Calculated properties

## LaBiS₃ in P2₁/m, No. 11
r2SCAN+rVV10 results
computed logarithmic volume derivative of the minimum direct bandgap: -1.05 eV
bulk modulus of elasticity: 63.5 GPa

## BaMn₃(CO₃)₄ in R32, No. 155
r2SCAN+U results
computed logarithmic volume derivative of the minimum direct bandgap: 3.00 eV
logarithmic volume derivative of the magnetic moment: 0.04
bulk modulus of elasticity: 88.7 GPa